DFT results

The Te 3d5/2 core level of zinc-blende BeTe was studied in HSE06, where its core-electron binding energy (CEBE) measured from the VB top equals 569.40 eV. The Te 3d core level of cubic GeTe (Fm-3m) (reference: NiTe2, in space group 164) was studied in r2SCAN, where its core-electron binding energy (CEBE) measured from the VB top equals 572.77 eV, its core-level shift (CLS) equals 0.15 eV, its initial-state BE shift equals -0.22 eV and its final-state screening contribution to the chemical shift equals 0.37 eV. The O 1s core level of Nb2P4O15 (P21) (reference: IrO2, in space group 136) was studied in r2SCAN, where its core-electron binding energy (CEBE) measured from the VB top equals 529.29 eV, its core-level shift (CLS) equals -0.71 eV, its initial-state BE shift equals -3.40 eV and its final-state screening contribution to the chemical shift equals 2.69 eV. Within r2SCAN, the Bi 4f core level of Bi2In4S9 (P21/m) (reference: bismuth, in space group 166) is found to have a core-electron binding energy (CEBE) measured from the VB top of 157.37 eV, a core-level shift (CLS) of 0.37 eV, an initial-state BE shift of -0.22 eV and a final-state screening contribution to the chemical shift of 0.59 eV. Within r2SCAN, the O 1s core level of θ-Al<sub>2</sub>O<sub>3</sub> (C2/m) (reference: IrO2, in space group 136) is found to have a core-electron binding energy (CEBE) measured from the VB top of 529.19 eV, a core-level shift (CLS) of -0.81 eV, an initial-state BE shift of -3.65 eV and a final-state screening contribution to the chemical shift of 2.85 eV. The La 3d5/2 core level of t-LaVO<sub>4</sub> was studied in HSE06, where its core-electron binding energy (CEBE) measured from the VB top equals 827.01 eV. The Bi 4f core level of monoclinic Ca<sub>2</sub>BiF (P2<sub>1</sub>/c) (reference: bismuth, in space group 166) was studied in r2SCAN, where its core-electron binding energy (CEBE) measured from the VB top equals 155.80 eV, its core-level shift (CLS) equals -1.20 eV, its initial-state BE shift equals -1.61 eV and its final-state screening contribution to the chemical shift equals 0.41 eV. The O 1s core level of tetragonal TiSnO<sub>4</sub> (I4<sub>1</sub>md) (reference: IrO2, in space group 136) was studied in r2SCAN, where its core-electron binding energy (CEBE) measured from the VB top equals 528.24 eV, its core-level shift (CLS) equals -1.76 eV, its initial-state BE shift equals -3.05 eV and its final-state screening contribution to the chemical shift equals 1.29 eV. Within r2SCAN, the O 1s core level of monoclinic WO3 (P21/c) (reference: IrO2, in space group 136) is found to have a core-electron binding energy (CEBE) measured from the VB top of 528.17 eV, a core-level shift (CLS) of -1.83 eV, an initial-state BE shift of -2.98 eV and a final-state screening contribution to the chemical shift of 1.15 eV. The C 1s core level of monoclinic C<sub>6</sub>H<sub>11</sub>N<sub>9</sub>O<sub>10</sub> (P2<sub>1</sub>) was studied in HSE06, where its core-electron binding energy (CEBE) measured from the VB top equals 284.36 eV. Within r2SCAN, the Si 2p core level of 2H-SiC (P6<sub>3</sub>mc) (reference: silicon, in space group 227) is found to have a core-electron binding energy (CEBE) measured from the VB top of 99.23 eV, a core-level shift (CLS) of 0.44 eV, an initial-state BE shift of -0.38 eV and a final-state screening contribution to the chemical shift of 0.82 eV. Within HSE06, the In 3d5/2 core level of hexagonal GdInO<sub>3</sub> (P6<sub>3</sub>cm) is found to have a core-electron binding energy (CEBE) measured from the VB top of 439.48 eV. Within HSE06, the O 1s core level of orthorhombic Ca<sub>2</sub>PO<sub>3</sub>N (Pnma) is found to have a core-electron binding energy (CEBE) measured from the VB top of 528.71 eV. The Ge 3d5/2 core level of orthorhombic ZnGeN2 (Pna21) was studied in HSE06, where its core-electron binding energy (CEBE) measured from the VB top equals 28.65 eV. Within HSE06, the Si 2p3/2 core level of double perovskite Ca<sub>2</sub>TiSiO<sub>6</sub> is found to have a core-electron binding energy (CEBE) measured from the VB top of 99.29 eV. Within HSE06, the Si 2p3/2 core level of G-La2Si2O7 (P21/c) is found to have a core-electron binding energy (CEBE) measured from the VB top of 97.97 eV. The Ba 3d5/2 core level of BaY2S4 (Pnma) was studied in HSE06, where its core-electron binding energy (CEBE) measured from the VB top equals 774.59 eV. Within HSE06, the O 1s core level of cubic Ba<sub>3</sub>WO<sub>6</sub> (Fm-3m) is found to have a core-electron binding energy (CEBE) measured from the VB top of 526.16 eV. The S 2p core level of 2H-SnS<sub>2</sub> (reference: 2H-TaS2, in space group 194) was studied in r2SCAN, where its core-electron binding energy (CEBE) measured from the VB top equals 160.26 eV, its core-level shift (CLS) equals -0.55 eV, its initial-state BE shift equals -0.86 eV and its final-state screening contribution to the chemical shift equals 0.31 eV. Within r2SCAN, the Pd 3d core level of rhombohedral Ca<sub>4</sub>PdO<sub>6</sub> (R-3c) (reference: palladium, in space group 225) is found to have a core-electron binding energy (CEBE) measured from the VB top of 338.25 eV, a core-level shift (CLS) of 3.17 eV, an initial-state BE shift of 1.57 eV and a final-state screening contribution to the chemical shift of 1.60 eV. The Th 4f7/2 core level of ThNiSn (F-43m) was studied in HSE06, where its core-electron binding energy (CEBE) measured from the VB top equals 330.51 eV. The O 1s core level of orthorhombic Ag<sub>2</sub>SeO<sub>4</sub> (Fddd) was studied in HSE06, where its core-electron binding energy (CEBE) measured from the VB top equals 528.65 eV. The O 1s core level of zircon-type LuVO<sub>4</sub> was studied in HSE06, where its core-electron binding energy (CEBE) measured from the VB top equals 526.45 eV. The V 2p3/2 core level of Ta2VO6 (P42/mnm) was studied in HSE06, where its core-electron binding energy (CEBE) measured from the VB top equals 510.97 eV.